Computed values

- S₃SeSr₄ (space group P4/mmm), hole-type charge carriers: HSE06+SOC Seebeck coefficient at 600 K (doping 1e+18 per cm³) 575 μV/K, Seebeck coefficient at 600 K (doping 1e+19 per cm³) 378 μV/K, Seebeck coefficient at 600 K (doping 1e+20 per cm³) 195 μV/K, Seebeck coefficient at 600 K (doping 1e+21 per cm³) 79 μV/K
- AgIn₈Y₂ (space group P4/mmm): r²SCAN nearest neighbours (Ag–In) 2.84 Å, nearest neighbours (In–In) 3.13 Å, nearest neighbours (Y–In) 3.25 Å
- Ba₃CaO₉Sb₂ (space group P3̄m1): r²SCAN mean longitudinal polar phonon 54 meV
- Ca₅S₄Se (space group C2/m), Se self-interstitial, under the most favorable growth conditions for the defect: r²SCAN with HSE06 band edges formation energy with Fermi level at valence band top (charge +2) 1.82 eV, formation energy with Fermi level at valence band top (charge +1) 2.20 eV, formation energy with Fermi level at valence band top (charge -1) 6.12 eV
- P-62m CaAgP(10-10) on F-43m GaAs(111)A, fit 2: r²SCAN+rVV10 shortest distance across 2.40 Å
- Ge₂Ni₉Sc (space group P4/mmm): r²SCAN elastic constant (C11) 272 GPa, elastic constant (C12) 147 GPa, elastic constant (C13) 161 GPa, elastic constant (C33) 262 GPa, elastic constant (C44) 115 GPa, elastic constant (C66) 104 GPa
- Ti6Al3CN2 (space group C2/m): r²SCAN density 4.218 g/cm³, mean distance to the nearest neighbour 2.275 Å, lattice constant a 5.200 Å, lattice constant b 9.005 Å, lattice constant c 7.079 Å, β of the conventional cell 104.2 °
- ZnCl₂ (zinc dichloride) (space group I4̄2d): r²SCAN+rVV10 and r²SCAN largest shear thickness coupling k2 4.7 %, largest clamped film e31f 0.22 C/m², largest harvesting figure 0.87 GPa
- CaAl2Sb2O7 (space group R32), holes: HSE06+SOC Seebeck coefficient at 600 K (doping 1e+18 per cm³) 679 μV/K, Seebeck coefficient at 600 K (doping 1e+19 per cm³) 481 μV/K, Seebeck coefficient at 600 K (doping 1e+20 per cm³) 287 μV/K, Seebeck coefficient at 600 K (doping 1e+21 per cm³) 122 μV/K
- BaBi₂Pt (space group Cmmm): r²SCAN+rVV10 electrons per atom (filled shells, Bi 6p) 3.6, band centre from the Fermi level (filled shells, Bi 6p) -3.03 eV
- Ho₃Li₄PmTe₈ (space group R3̄m): r²SCAN+rVV10 (remark: 4f levels left out) calculated band gap 1.2 eV
- As₆Be₂Ca₃O₂₀Si₂Ti (space group P3̄c1): r²SCAN formation energy -2.4 eV per atom
- CuNiS₂ (space group P6₃/mmc): MACE-MPA-0 (machine-learned potential) volume 17 Å³ per atom
- MgPd (100) (Pm3̄m)/Nb₆C₅ (021) (C2/m) interface: r²SCAN+rVV10 work of separation 3.21 J/m², shortest distance across 2.06 Å, contact potential 1.18 eV
- ZrNb2VN4 (space group Imm2), (100) surface, 4.5 Å film: r²SCAN+SOC calculated band gap 0.0 eV
- Ir₄NiRh₄ (space group I4/mmm): PET-OMat-S (machine-learned potential) bulk modulus 277 GPa
- CaGa₄Mn (space group Pmma): r²SCAN plasma frequency 2.84 eV, rms Fermi velocity 3.71 ×10⁵ m/s, resistivity times mean free path 24.7 ×10⁻¹⁶ Ω m², lowest plasma frequency 2.49 eV, highest plasma frequency 3.04 eV, resistivity times mean free path along best axis 21.6 ×10⁻¹⁶ Ω m²
- tin dioxide (101) (P4₂/mnm) on a niobium pentoxide (100) (C2/c) substrate: r²SCAN+rVV10 with HSE06 band edges valence offset (film less substrate) 0.00485 eV, conduction offset (film less substrate) -1.25 eV
- Cr4SiSe8 (space group F-43m): r²SCAN and PBEsol+U strongest infrared line 362 cm-1, strongest infrared line's intensity 1234 km/mol, total infrared intensity 2587 km/mol, highest polar longitudinal frequency 370 cm-1
- N₃Y₂Zr (space group P3̄m1): r²SCAN net magnetic moment 0.0 μB per atom
- U3RuRh2Sn3 (space group P-6): optB88-vdW net magnetic moment 0.6 μB per atom
- CrTi2Se4 (space group C2/m): r²SCAN+SOC spin magnetisation 0.49 T
- As₄Ni₂Pd₂TiZr₂ (space group Pm): r²SCAN mean Bader basin volume (Zr) 13.7 Å³, mean Bader basin volume (Ti) 10.6 Å³, mean Bader basin volume (Ni) 13.5 Å³, mean Bader basin volume (Pd) 17.7 Å³, mean Bader basin volume (As) 20.7 Å³
- CsBrF₆ (caesium hexafluorobromate) (space group R3̄): r²SCAN distance to the next valence band 1.52 eV
- HfPt₄ScSi₂ (space group Amm2): r²SCAN lattice constant a 6.910 Å, lattice constant b 3.791 Å, lattice constant c 9.697 Å, density 13.86 g/cm³, mean distance to the nearest neighbour 2.500 Å
- tantalum nitride (101̄1) (P6̄m2)/lead chloride (001) (Pnma) interface: r²SCAN+rVV10 (remark: this method failed a lab check: work of separation) work of separation 1.82 J/m²
- Ge₂Th₃ (space group P4/mbm): r²SCAN mean on site force constant (Th) 109 N/m, mean on site force constant (Ge) 98 N/m
- NaS₇SiSm₃ (space group P6₃): r²SCAN elastic constant (C11) 119 GPa, elastic constant (C12) 38.5 GPa, elastic constant (C13) 54.7 GPa, elastic constant (C33) 108 GPa, elastic constant (C44) 43.8 GPa
- Ag₃Cu₂Pd₂ (space group Cmmm): r²SCAN colour CIELAB (L*) 82, colour CIELAB (a*) 2, colour CIELAB (b*) 3, colour CIELAB (C*) 4
- LaZn₅ (space group P6/mmm): r²SCAN highest phonon energy 29 meV
- HfNbP2 (space group R3m): PBEsol elastic constant C13 147.3 GPa, elastic constant C33 257.0 GPa, elastic constant C44 123.2 GPa, Drude plasma energy (mean over directions) 4.201 eV, Drude plasma energy (in the basal plane) 3.985 eV, Drude plasma energy (along c) 4.604 eV
- ScPd2In4 (space group P4/mmm): r²SCAN reflectance (450 nm) 45 %, reflectance (550 nm) 49 %, reflectance (633 nm) 55 %, reflectance (650 nm) 56 %